First-principles data

r2SCAN+U gives the lithium titanium oxide Li₄Ti₇O₁₆ [Pnnm] a unit-cell volume of 579.4 Å³ and a number of formula units Z of 2.
r2SCAN+rVV10 gives BrH₂La [R3̄m] a cell volume (hexagonal axes, Z = 6) of 445.7 Å³.
EAM (force field) gives face-centered cubic palladium a conventional cell volume of 58.88 Å³ and a number of atoms in the cell of 4.
PET-OMat-S (machine-learned potential) predicts that Zr2Ti3N5 [R-3m] has a conventional cell volume (hexagonal axes) of 319.2 Å³, a number of atoms in the cell of 30 and a volume per atom of 10.64 Å³.
r2SCAN predicts that Au2Ga3 [P-3m1] has a volume of the unit cell of 94.80 Å³ and a number of atoms in the cell of 5.
LDA gives the cesium rubidium iodide CsRb₃I₄ [Pm3̄m] a volume of the conventional unit cell of 376.2 Å³ and a number of atoms in the cell of 8.
PBEsol gives MgAl intermetallic [R3̄m] a unit cell volume (hexagonal axes, Z = 3) of 114.7 Å³.
r2SCAN gives the lanthanum nickel germanide LaNiGe [P6̄m2] a unit cell volume of 63.78 Å³, a number of formula units Z of 1 and a volume per atom of 21.26 Å³.